Computed values

DFT-PBE gives TiO2 (P3221) a cell volume (9 atoms) of 181.4 Å³.
DFT-PBE predicts that FeSi4P4 (P1) has a cell volume (Z = 1) of 144.6 Å³ and a volume per atom of 16.07 Å³.